Ziman's formula (on r2SCAN's electron-phonon coupling, with PBEsol's spin-orbit correction) predicts that rhombohedral K₂Mo₃O₁₂Re (space group #166) (spin-orbit: if heavy) has a phonon-limited temperature coefficient of resistivity α (300 K) of 0.499 % per K.
Ziman's formula (on r2SCAN's electron-phonon coupling, with PBEsol's spin-orbit correction) predicts that Hf2Zr2N3 (space group C2/m) has a phonon-limited temperature coefficient of resistivity α (300 K) of 0.422 % per K.